Tl2CdTe2 (No. 11) | PBEsol | unit cell volume 342.1 Å³ | number of atoms in the cell 10
MgLaZn (P-62m) | PET-OMat-S (machine-learned potential) | conventional cell volume 230.6 Å³ | number of atoms in the cell 9 | volume per atom 25.62 Å³
B2 AuZn | WC | unit cell volume (Z = 1) 30.96 Å³
Ge11Si3Se20S8 (P222) | HSEsol | cell volume (42 atoms) 1663 Å³ | volume per atom 39.60 Å³
K2NaSb (No. 216) | PBEsol | unit cell volume 519.2 Å³ | number of formula units Z 4 | volume per atom 32.45 Å³
Sc2O (P63mc) | r2SCAN | unit cell volume 93.43 Å³ | number of atoms in the cell 6
Li4Rh2CdPb (No. 160) | PBEsol | volume of the conventional unit cell (hexagonal axes, 24 atoms) 371.1 Å³
Cs2HgSn3S8 (No. 19) | PBE+D3 | unit cell volume 1692 Å³ | number of atoms in the cell 56